Calculated properties

At the r2SCAN+rVV10 with HSE06 band edges level, a missing Ca atom (v_Ca) in Ag₂CaSe₄Si (I222, no. 23) (at the chemical potential limit most favorable to the defect) (remark: Its formation energy is below zero at every Fermi level, so either the crystal takes up this defect in bulk, or a competing phase that would limit it isn't listed) shows a formation energy (charge 0, Fermi level at VBM) of -0.96 eV, a formation energy (charge -1, Fermi level at VBM) of -0.94 eV and a formation energy (charge -2, Fermi level at VBM) of -0.86 eV.

At the r2SCAN+rVV10 with HSE06 band edges level, a substitutional Li impurity at the Mg site (Li_Mg) in HgMg₃Se₄ (Pmn2₁, no. 31) (Wyckoff site 4b, x = 0.25, y = 0.33, z = 0.5, growth conditions minimizing the defect formation energy) (remark: further charges may be stable) shows a formation energy (charge +1, Fermi level at VBM) of 1.15 eV, a formation energy (charge 0, Fermi level at VBM) of 1.06 eV and a formation energy (charge -1, Fermi level at VBM) of 1.65 eV.

At the r2SCAN+rVV10 with HSE06 band edges level, a substitutional La impurity at the Sr site (La_Sr) in As₂OSr₄ (I4/mmm, no. 139) (Wyckoff position 4c at (0, 0.5, 0), growth conditions giving the defect its lowest formation energy) shows a formation energy (charge +1, Fermi level at VBM) of -1.37 eV and a formation energy (charge 0, Fermi level at VBM) of 0.45 eV.

At the r2SCAN with HSE06 band edges level, the P self-interstitial (Pᵢ) in CuPt-ordered AsGa₂P (at the chemical potential limit most favorable to the defect) shows a formation energy (charge +1, Fermi level at VBM) of 3.04 eV, a formation energy (charge 0, Fermi level at VBM) of 3.70 eV and a formation energy (charge -1, Fermi level at VBM) of 4.72 eV.

At the r2SCAN+rVV10 with HSE06 band edges level, a substitutional Li impurity at the Cd site (Li_Cd) in CdHgS₂ (Pna2₁, no. 33) (at the chemical potential limit most favorable to the defect) shows a formation energy (charge +1, Fermi level at VBM) of 0.74 eV and a formation energy (charge -1, Fermi level at VBM) of 1.07 eV.

At the r2SCAN with HSE06 band edges level, a substitutional Br impurity at the S site (Br_S) in Cu₂S (P4₃2₁2, no. 96) (at the chemical potential limit most favorable to the defect) shows a formation energy (charge +1, Fermi level at VBM) of 0.63 eV and a formation energy (charge 0, Fermi level at VBM) of 2.34 eV.

According to r2SCAN with HSE06 band edges, a substitutional C impurity at the Si site (C_Si) in Pt₂SiSnTi₂ (Pm, no. 6) (Wyckoff 1a (0.25, 0, 0.24), at the chemical potential limit that most favors the defect) has a formation energy (charge -4, Fermi level at VBM) of 9.39 eV.

According to r2SCAN with HSE06 band edges, a Ge-on-N antisite defect (Ge_N) in GeMgN₂ (Cm, no. 8) (2a site at x = 0.2, y = 0, z = 0.09, in equilibrium with the competing phases the host would decompose into) (remark: further charges may be stable) has a formation energy (charge +3, Fermi level at VBM) of 3.47 eV, a formation energy (charge +2, Fermi level at VBM) of 3.29 eV, a formation energy (charge +1, Fermi level at VBM) of 3.51 eV, a formation energy (charge 0, Fermi level at VBM) of 4.38 eV and a formation energy (charge -1, Fermi level at VBM) of 6.40 eV.

According to r2SCAN with HSE06 band edges, a substitutional C impurity at the O site (C_O) in Al₄BaO₇ (Pmn2₁, no. 31) (Wyckoff site 4b, x = 0.22, y = 0.86, z = 0.33, growth conditions minimizing the defect formation energy) has a formation energy (charge +4, Fermi level at VBM) of -5.89 eV, a formation energy (charge +3, Fermi level at VBM) of -3.90 eV, a formation energy (charge +1, Fermi level at VBM) of 1.33 eV, a formation energy (charge -1, Fermi level at VBM) of 7.03 eV and a formation energy (charge -2, Fermi level at VBM) of 11.45 eV.

At the r2SCAN+rVV10 with HSE06 band edges level, a substitutional Li impurity at the Zn site (Li_Zn) in Ag₂SiTe₄Zn (I4̄, no. 82) (at the chemical potential limit most favorable to the defect) shows a formation energy (charge 0, Fermi level at VBM) of 0.67 eV and a formation energy (charge -1, Fermi level at VBM) of 0.72 eV.

At the r2SCAN with HSE06 band edges level, O vacancy in delafossite CuGaO2 (R-3m) (in the growth that favours it most) (remark: further charges may be stable) shows a formation energy (charge +2, Fermi level at VBM) of 2.20 eV, a formation energy (charge +1, Fermi level at VBM) of 2.60 eV and a formation energy (charge 0, Fermi level at VBM) of 3.30 eV.

According to r2SCAN with HSE06 band edges, the S self-interstitial (Sᵢ) in OS₂Y₂ (P2₁/c, no. 14) (at the chemical potential limit most favorable to the defect) (remark: further charges may be stable) has a formation energy (charge +2, Fermi level at VBM) of 0.36 eV, a formation energy (charge +1, Fermi level at VBM) of 1.00 eV, a formation energy (charge 0, Fermi level at VBM) of 1.45 eV, a formation energy (charge -1, Fermi level at VBM) of 4.18 eV and a formation energy (charge -2, Fermi level at VBM) of 6.62 eV.

At the r2SCAN+rVV10 with HSE06 band edges level, an As-on-Sb antisite defect (As_Sb) in Al₄As₃Sb (P4̄3m, no. 215) (at the chemical potential limit most favorable to the defect) (remark: Its formation energy is below zero at every Fermi level, so either the crystal takes up this defect in bulk, or a competing phase that would limit it isn't listed) shows a formation energy (charge 0, Fermi level at VBM) of -0.25 eV.

At the r2SCAN with HSE06 band edges level, a missing Si atom (v_Si) in O₆Si₂Ti (C2/c, no. 15) (at the chemical potential limit most favorable to the defect) shows a formation energy (charge +1, Fermi level at VBM) of 4.28 eV, a formation energy (charge -1, Fermi level at VBM) of 9.17 eV, a formation energy (charge -2, Fermi level at VBM) of 12.62 eV, a formation energy (charge -3, Fermi level at VBM) of 16.85 eV and a formation energy (charge -4, Fermi level at VBM) of 21.33 eV.

According to r2SCAN with HSE06 band edges, Mg on Na's site in NaSn2(PO4)3 (R-3c) (in the growth that favours it most) has a formation energy (charge +1, Fermi level at VBM) of -2.12 eV, a formation energy (charge 0, Fermi level at VBM) of 2.32 eV and a formation energy (charge -1, Fermi level at VBM) of 5.88 eV.

At the r2SCAN+rVV10 with HSE06 band edges level, Si on P's site in BaP3 (C2/m) (site 4i at 0.41 0 0.02, in the growth that favours it most) shows a formation energy (charge +1, Fermi level at VBM) of 0.71 eV, a formation energy (charge 0, Fermi level at VBM) of 1.22 eV and a formation energy (charge -1, Fermi level at VBM) of 1.83 eV.

According to r2SCAN+rVV10 with HSE06 band edges, a substitutional Sn impurity at the Sb site (Sn_Sb) in S₃SbY (P2₁/m, no. 11) (at the chemical potential limit most favorable to the defect) has a formation energy (charge +1, Fermi level at VBM) of 0.39 eV, a formation energy (charge 0, Fermi level at VBM) of 0.58 eV and a formation energy (charge -1, Fermi level at VBM) of 0.94 eV.

At the r2SCAN+rVV10 with HSE06 band edges level, a missing Se atom (v_Se) in CsSe₃Te (P2₁/c, no. 14) (Wyck. 4e, frac. coords 0.35 0.01 0.71, defect's lowest-energy growth limit) (remark: further charges may be stable) shows a formation energy (charge +2, Fermi level at VBM) of 1.18 eV, a formation energy (charge 0, Fermi level at VBM) of 0.50 eV and a formation energy (charge -2, Fermi level at VBM) of 1.87 eV.

At the r2SCAN with HSE06 band edges level, a substitutional Al impurity at the Zn site (Al_Zn) in SSe₄Zn₅ (R3m, no. 160) (Wyckoff 3a (0, 0, 0.2), at the chemical potential limit that most favors the defect) shows a formation energy (charge +1, Fermi level at VBM) of -1.31 eV and a formation energy (charge 0, Fermi level at VBM) of 1.11 eV.

At the r2SCAN with HSE06 band edges level, Lu vacancy in scheelite LuNbO4 (I41/a) (in the growth that favours it most) (remark: further charges may be stable) shows a formation energy (charge +2, Fermi level at VBM) of 3.53 eV, a formation energy (charge +1, Fermi level at VBM) of 4.82 eV, a formation energy (charge 0, Fermi level at VBM) of 6.10 eV, a formation energy (charge -1, Fermi level at VBM) of 7.30 eV and a formation energy (charge -3, Fermi level at VBM) of 9.84 eV.

According to r2SCAN with HSE06 band edges, a S-on-Te antisite defect (S_Te) in CdCu₂S₂SiTe₂ (Fmm2, no. 42) (at the chemical potential limit most favorable to the defect) has a formation energy (charge 0, Fermi level at VBM) of 0.01 eV.

According to r2SCAN+rVV10 with HSE06 band edges, a missing Cd atom (v_Cd) in CdTe₂Zn (P3m1, no. 156) (at the chemical potential limit most favorable to the defect) has a formation energy (charge +2, Fermi level at VBM) of 2.08 eV, a formation energy (charge 0, Fermi level at VBM) of 1.88 eV, a formation energy (charge -1, Fermi level at VBM) of 1.89 eV and a formation energy (charge -2, Fermi level at VBM) of 2.31 eV.

At the r2SCAN+rVV10 with HSE06 band edges level, a missing As atom (v_As) in AsBaSe₃ (P2₁/c, no. 14) (at the chemical potential limit most favorable to the defect) (remark: further charges may be stable) shows a formation energy (charge +3, Fermi level at VBM) of 0.17 eV, a formation energy (charge +1, Fermi level at VBM) of -0.13 eV, a formation energy (charge 0, Fermi level at VBM) of 1.31 eV and a formation energy (charge -1, Fermi level at VBM) of 2.70 eV.

According to r2SCAN with HSE06 band edges, a substitutional In impurity at the Zn site (In_Zn) in AlPSeZn (R3m, no. 160) (at the chemical potential limit most favorable to the defect) has a formation energy (charge +1, Fermi level at VBM) of -1.03 eV and a formation energy (charge -1, Fermi level at VBM) of 4.17 eV.

At the r2SCAN with HSE06 band edges level, Mn on Zn's site in stannite Cu2ZnGeS4 (I-42m) (in the growth that favours it most) shows a formation energy (charge -1, Fermi level at VBM) of 1.92 eV.

According to r2SCAN with HSE06 band edges, a substitutional Co impurity at the Pd site (Co_Pd) in O₄PdSe (C2/c, no. 15) (chemical potentials set by the host's decomposition products) has a formation energy (charge +1, Fermi level at VBM) of 0.94 eV, a formation energy (charge 0, Fermi level at VBM) of 0.62 eV and a formation energy (charge -2, Fermi level at VBM) of 6.68 eV.

At the r2SCAN+rVV10 with HSE06 band edges level, a substitutional Cl impurity at the O site (Cl_O) in C₆H₄CsNO₃ (P2₁/c, no. 14) (Wyckoff 4e, x = 0.14, y = 0.49, z = 0.16, equilibrated with the competing phases the compound would decompose into) (remark: further charges may be stable) shows a formation energy (charge 0, Fermi level at VBM) of 2.80 eV.

At the r2SCAN+rVV10 with HSE06 band edges level, Si vacancy in CdSiSb2 (I-42d) (in the growth that favours it most) (remark: further charges may be stable) shows a formation energy (charge +1, Fermi level at VBM) of 1.64 eV, a formation energy (charge 0, Fermi level at VBM) of 1.42 eV, a formation energy (charge -3, Fermi level at VBM) of 2.85 eV and a formation energy (charge -4, Fermi level at VBM) of 3.86 eV.

According to r2SCAN+rVV10 with HSE06 band edges, the W self-interstitial (Wᵢ) in MoSe₁₆W₇ (P6̄m2, no. 187) (at the chemical potential limit most favorable to the defect) has a formation energy (charge -2, Fermi level at VBM) of 8.54 eV.

According to r2SCAN with HSE06 band edges, a missing N atom (v_N) in Mg₃N₄SrTi (I4₁/a, no. 88) (16f site at (0.08, 0.08, 0.69), most favorable growth conditions for the defect) has a formation energy (charge +3, Fermi level at VBM) of -2.94 eV, a formation energy (charge +2, Fermi level at VBM) of -2.30 eV, a formation energy (charge +1, Fermi level at VBM) of -0.92 eV, a formation energy (charge 0, Fermi level at VBM) of 1.48 eV and a formation energy (charge -1, Fermi level at VBM) of 4.46 eV.

According to r2SCAN with HSE06 band edges, a substitutional Ca impurity at the Na site (Ca_Na) in Na₂PtSe₂ (Cmc2₁, no. 36) (Wyckoff 4a (0, 0.06, 0), at the chemical potential limit that most favors the defect) has a formation energy (charge +1, Fermi level at VBM) of -0.12 eV and a formation energy (charge -1, Fermi level at VBM) of 3.05 eV.

At the r2SCAN with HSE06 band edges level, a missing Si atom (v_Si) in X1-La₂O₅Si (at the chemical potential limit most favorable to the defect) (remark: further charges may be stable) shows a formation energy (charge +3, Fermi level at VBM) of 0.02 eV, a formation energy (charge +2, Fermi level at VBM) of 0.79 eV, a formation energy (charge +1, Fermi level at VBM) of 2.35 eV, a formation energy (charge 0, Fermi level at VBM) of 3.89 eV, a formation energy (charge -1, Fermi level at VBM) of 6.18 eV and a formation energy (charge -2, Fermi level at VBM) of 8.35 eV.